DFT results

Formula & Space group & Method & Remark & Result \\
\hline
LiEuS₂O₈ & P4̄n2 & r2SCAN and HSE06 & has imaginary modes & ion-clamped dielectric constant 2.45; RI 1.57; double refraction 0.036; reflectance R (hν < Eg) 0.049; electronic polarizability 13.8 Å³ per formula unit; ωLO,max 1228 cm-1 \\
ScRbO₂ & R3̄m & DFT-HSE06 & - & ion-clamped dielectric constant 3.54; RI 1.88; double refraction 0.098; reflectance R (hν < Eg) 0.094; electronic polarizability 6.41 Å³ per formula unit \\